Simulation summary

An Ag self-interstitial (Ag_i) in orthorhombic YAgSe2 (yttrium silver selenide) (P2_12_12_1) (at the defect's most favorable μ limit) was studied in r2SCAN with HSE06 band edges, where its defect formation energy at mid-gap equals 0.67 eV.